| compound | symmetry | case | method | remark | result |
|---|---|---|---|---|---|
| Fr2ZnF5 | P4/mmm | -2% uniaxial strain along [110] | optB88-vdW | doubtful: the average over energy may be far from the value at the Fermi level itself, and can even change the other way | density of states within about 0.2 eV of the Fermi level 0.894 states/eV per atom |
| tetragonal Zr7Mo | #139 | - | vdW-DF-C09 | - | density of states within about 0.2 eV of the Fermi level 1.592 states/eV per atom |
| TiSi | P4/mmm | - | OFR2 | - | density of states within about 0.2 eV of the Fermi level 0.917 states/eV per atom |
| rhombohedral Sc4AuAg2Cd | #166 | - | DFT-LDA | - | density of states within about 0.2 eV of the Fermi level 0.959 states/eV per atom |
| orthorhombic CrCu5 | #65 | using the CrRh5 cell parameters | DFT (PBEsol) | - | density of states within about 0.2 eV of the Fermi level 0.507 states/eV per atom; spin polarisation near the Fermi level 1.45 %; largest spin moment on one atom 3.389 μB |
| tetragonal GaGe2Bi | #122 | (110) surface, t_film = 8.5 Å | HSE06 hybrid DFT | - | density of states within about 0.2 eV of the Fermi level 0.084 states/eV per atom |
| rhombohedral MgSn2Bi2 | #166 | - | r2SCAN meta-GGA | - | density of states within about 0.2 eV of the Fermi level 0.282 states/eV per atom; shear modulus (Hill average) 21.82 GPa; Young's modulus (Hill average) 55.62 GPa; elastic constant C11 77.41 GPa; elastic constant C12 26.01 GPa; elastic constant C13 28.29 GPa |
| cubic Sr2AuCu | #225 | - | SCAN | - | density of states within about 0.2 eV of the Fermi level 0.715 states/eV per atom; mean Fermi velocity 6.100 10⁵ m/s |
| cubic NbV4Co | #216 | - | AM05 | - | density of states within about 0.2 eV of the Fermi level 1.258 states/eV per atom; spin polarisation near the Fermi level 4.39 %; largest spin moment on one atom 1.354 μB |
| orthorhombic Hf2RuN | #71 | - | DFT (PBEsol) | - | density of states within about 0.2 eV of the Fermi level 0.798 states/eV per atom; mean Fermi velocity 2.873 10⁵ m/s; shear modulus (Hill average) 80.71 GPa; Young's modulus (Hill average) 210.2 GPa; Poisson's ratio (Hill average) 0.302; longitudinal speed of sound in a polycrystal 4.705 km/s |
| cubic FeSi | #221 | - | MS2 | - | density of states within about 0.2 eV of the Fermi level 0.064 states/eV per atom |
| orthorhombic LuFeGe2 | #63 | - | optB88-vdW | - | density of states within about 0.2 eV of the Fermi level 0.812 states/eV per atom |
| trigonal Hf2Mn4Al3 | #164 | using the Ti2Mn4Al3 cell parameters | DFT-LDA | - | density of states within about 0.2 eV of the Fermi level 0.705 states/eV per atom; spin polarisation near the Fermi level -73.82 %; largest spin moment on one atom 1.110 μB; magnetocrystalline anisotropy (positive for an easy axis) 0.169 meV/atom; magnetocrystalline anisotropy per volume (positive for an easy axis) 2.133 MJ/m³; orbital moment of the most magnetic element 0.013 μB |
| rhombohedral InGeTe2 | #166 | - | SCAN | - | density of states within about 0.2 eV of the Fermi level 0.399 states/eV per atom; mean Fermi velocity 7.757 10⁵ m/s |
| AlB2-type ScB2 | - | -1.6% (0001) biaxial strain | HSE06 hybrid DFT | - | density of states within about 0.2 eV of the Fermi level 0.225 states/eV per atom; mean Fermi velocity 7.434 10⁵ m/s; energy relative to the unstrained cell 9.295 meV/atom; mean in-plane stress, positive in tension -9.640 GPa |
| cubic RuPtP | #216 | - | r2SCAN meta-GGA | - | density of states within about 0.2 eV of the Fermi level 0.325 states/eV per atom; mean Fermi velocity 8.929 10⁵ m/s; shear modulus (Hill average) 95.46 GPa; Young's modulus (Hill average) 254.6 GPa; elastic constant C11 523.9 GPa; elastic constant C12 120.2 GPa |